First-principles data

crystal, symmetry, system, method, remark, result
Ti₂GaN, R3̄m, +1.5% [11̄00]/[0001] shear strain, PET-OMat-S (machine-learned potential), -, softest optical mode frequency at q = 0 (negative if unstable) 126.0 cm^-1
C2H6N10S2, P-1, at 6 GPa, r2SCAN+D3(BJ), -, distance from N to its farthest first-shell neighbor 1.354 angstrom; volume strain ε_V -16.16 %
AcAgHg₂F₈, I4̄m2, -, DFT (r2SCAN), -, conduction-band density-of-states effective mass 0.48 m0; effective density of states for electrons at room temperature 8.4e+18 cm^-3; energy separation to the next conduction band 2.76 eV; effective mass of holes 37 m0; hole density-of-states effective mass 20 m0; 300 K effective density of valence-band states N_V 2.2e+21 cm^-3
InGaZnO4, P2/m, "Li on Zn's site next to a vacancy of Ga, an ordered alloy", hybrid DFT (HSE06), Li_Zn–v_Ga(-4) can rearrange into a lower defect; Li_Zn–v_Ga(-4) may not be converged; Li_Zn–v_Ga can rearrange into a lower defect; v_Ga can rearrange into a lower defect, binding energy for Fermi energy at the conduction band edge (energy released on pairing) -1.16 eV
Ag₂MnTi₂S₆, P3̄1m, -, DFT (r2SCAN), -, avg. Bader vol. (Ag) 18.3 Å3; avg. Bader vol. (Mn) 10.6 Å3; avg. Bader vol. (Ti) 8.9 Å3; avg. Bader vol. (S) 24.2 Å3
Cs₃Pu₂Cl₇, I4/mmm, -, r2SCAN+rVV10, -, mean atomic volume 35.9 Å3/atom
K₄AcPu₃O₁₂, I4/mmm, -, DFT (r2SCAN), -, 300 K effective density of valence-band states N_V 2.8e+20 cm^-3; energy offset ΔE to the next same-spin valence band 0.27 eV; energy offset to the valence-band maximum of the other spin channel 1.36 eV
BaSrAsSbO₆, Cm, -, DFT (PBEsol), -, mean atomic volume 13.7 Å3/atom
"film of largely disordered Tl₃Mo on a-ZrO₂, with 7 interfacial O atoms per nm²", -, -, r2SCAN with HSE06 band edges, a learned potential made the glass; doubtful, p-type Schottky barrier 3.323 eV
hexagonal ZnSe, -, "vacant zinc site, in the growth limit that most favours this defect", r2SCAN with HSE06 band edges, further charges may be stable, "formation energy (charge +2, Fermi level at VBM) 1.82 eV; formation energy (charge 0, Fermi level at VBM) 2.26 eV; formation energy (charge -1, Fermi level at VBM) 2.49 eV; formation energy (charge -2, Fermi level at VBM) 3.38 eV"
Sr₃Zn₂P₄, C2/m, -, DFT (r2SCAN), -, mean atomic volume 22.9 Å3/atom
In₂MnZnF₆, Fm3̄m, -, DFT (PBEsol), -, "MCA energy (positive for easy-axis anisotropy) 0.000 meV/atom; volumetric magnetocrystalline anisotropy K_mc (positive for easy axis, negative for easy plane) 0.000 MJ/m³; element-resolved orbital moment for the most magnetic element 0.000 μB; polycrystalline Poisson's ratio ν (Hill average) 0.362; polycrystalline P-wave velocity 4.589 km s⁻¹; v_t (polycrystal) 2.135 km s⁻¹"
HfSiO₄(101) deposited on cubic LaAlO₃(110), -, -, r2SCAN+rVV10 with HSE06 band edges, -, E_v(HfSiO₄) - E_v(LaAlO₃) -0.73 eV; E_c(HfSiO₄) - E_c(LaAlO₃) 1.69 eV
YFeCo, Imma, -, r2SCAN + SOC, -, Co orbital magnetic moment (spin quantization axis along b) 0.079 μB; local orbital moment on Co for spin quantisation along the c axis 0.076 μB
La₂PdAu₃As₄, P4̄m2, -, DFT (r2SCAN), -, mean atomic volume 21.3 Å3/atom
CrCo5Al6, Cmmm, -, DFT (r2SCAN), -, elastic modulus c11 336 GPa; elastic modulus c12 25.9 GPa; elastic modulus c13 109 GPa; elastic modulus c22 332 GPa; elastic modulus c23 102 GPa; elastic modulus c33 300 GPa